At the r2SCAN level, Ba3CaLa2Cu6O13 [Cm, No. 8] shows an elastic constant (C44) of 35.8 GPa, an elastic constant (C55) of 24.2 GPa, an elastic constant (C66) of 72.4 GPa, an elastic constant (C15) of -4.6 GPa, an elastic constant (C25) of 2.1 GPa and an elastic constant (C35) of -10.0 GPa.

According to r2SCAN with HSE06 band edges, Li on the Cd site in chalcopyrite CdSiAs2 (at the defect's most favorable μ limit) has a formation energy with Fermi level in mid gap of 0.06 eV.